Compound & Symmetry & Theory & Spontaneous polarisation [μC/cm²] & Switching barrier upper bound [meV/atom] & Polar well depth upper bound [meV/atom] & Ideal switching field upper bound [MV/cm] & Non-polar reference's energy above the crystal [meV/atom] \\
\hline
Sr2NbN3 & Cmc21 & r2SCAN & 57.8 & 120 & 120 & 30.4 & 120 \\